Calculations on Dy2PdGeO6 (P21/m) with r2SCAN (remark: 4f moments left out) yield a net moment of 0.00 μB per formula unit.
Calculations on Cl6 Gd1 Li1 Rb2 (Fm-3m) with r²SCAN+rVV10 (remark: the magnetic order is undecided) yield a net moment per formula unit of 7.0 μB.
Calculations on HgSnSe3 (C222) with r²SCAN+rVV10 yield a magnetic moment of 0.00 μB/formula unit.
Calculations on B2 Fe2 Th1 (P6222) with r2SCAN yield a magnetic moment of 0.00 μB/formula unit.
Calculations on Rb2PdS2 (Immm) with r²SCAN+rVV10 yield a total spin moment of 0.00 μB per formula unit.
Calculations on Al1 Co1 F7 Li2 (Imma) with r2SCAN (remark: another spin order may be lower) yield a net moment of 3.00 μB/formula unit.
With r2SCAN, we obtain for langasite-type La3Ga5SnO14 a net moment of 0.00 μB/formula unit.
Calculations on yttrium chloride (P63/m) with r²SCAN+D4 yield a net moment of 0.00 μB/formula unit.
With r²SCAN+U, we obtain for Co1 Li4 O6 Si1 (C2) a magnetic moment of 1.00 μB/formula unit.
With HSE06, we obtain for Co1 Cs2 O3 (C2/m) a total magnetic moment per formula unit of 0.00 μB.
With r²SCAN+rVV10, we obtain for Au1 Cu1 I4 (C2/c) a total spin moment of 0.00 μB/formula unit.
With r2SCAN, we obtain for Co1 Fe1 Ni2 Ru3 (Amm2) (remark: doubtful; another spin order may be lower) a magnetic moment per formula unit of 3.35 μB.
With r2SCAN, we obtain for NiSbAs (Pmn21) a magnetic moment per formula unit of 0.00 μB.
With r²SCAN+rVV10, we obtain for Cl3 I4 Nb3 S1 (P3m1) a total spin moment of 0.00 μB per formula unit.
With r²SCAN+rVV10, we obtain for Cd1 Cl1 Cu1 S1 (Pmmn) a net magnetic moment per formula unit of 0.00 μB.
With LAK, we obtain for NiFe (R-3m) a magnetic moment per formula unit of 3.60 μB.
With r²SCAN+rVV10, we obtain for RhZn3Sb3 (Pm) a total magnetic moment of 0.00 μB per formula unit.
Calculations on Al1 Si1 U1 (I41md) with r2SCAN yield a total spin moment per formula unit of 0.00 μB.
With r2SCAN, we obtain for Hf2 Nb1 O8 Ti1 (C2/m) (remark: another spin order may be lower) a magnetic moment of 1.00 μB/formula unit.
Calculations on erbium nickelate perovskite (P21/c) with r²SCAN+U (remark: 4f moments left out) yield a net magnetic moment of 1.0 μB/formula unit.
With r²SCAN+D4, we obtain for Ge2 Se1 Te1 (Pm) a magnetic moment of 0.00 μB/formula unit.
Calculations on WSi2N4 (R3m) with r2SCAN yield a magnetic moment per formula unit of 0.00 μB.
With r2SCAN, we obtain for F1 N1 O4 Zr3 (Amm2) a magnetic moment of 0.00 μB per formula unit.
Calculations on Cs2 Ge15 Ni33 (P4/mmm) with r²SCAN+rVV10 yield a net magnetic moment of 0.00 μB per formula unit.